DFT results

amorphous Ge50Si11Se39 by r²SCAN+rVV10 (remark: a learned potential made the glass) -> harmonic cV at 500 K 0.346 J/(g K), harmonic cV at 600 K 0.348 J/(g K)
a-Si15.5Al11.5Mg10.2B7.1O29.6N26.2 by r²SCAN+rVV10 (remark: a learned potential made the glass) -> harmonic cV at 100 K 0.232 J/(g K), harmonic cV at 150 K 0.403 J/(g K), harmonic cV at 200 K 0.554 J/(g K), harmonic cV at 250 K 0.681 J/(g K), harmonic cV at 300 K 0.785 J/(g K), harmonic cV at 400 K 0.938 J/(g K)
a-Ta-Ti-Bi-O (cation ratio Ta:Ti:Bi = 50:40:10) by r²SCAN+rVV10 (remark: a learned potential made the glass) -> harmonic cV at 500 K 0.424 J/(g K), harmonic cV at 600 K 0.440 J/(g K)
a-(Si0.3Te0.7)O2 by r²SCAN+rVV10 (remark: a learned potential made the glass) -> harmonic cV at 100 K 0.194 J/(g K), harmonic cV at 150 K 0.274 J/(g K), harmonic cV at 200 K 0.335 J/(g K), harmonic cV at 250 K 0.383 J/(g K), harmonic cV at 300 K 0.420 J/(g K), harmonic cV at 400 K 0.470 J/(g K)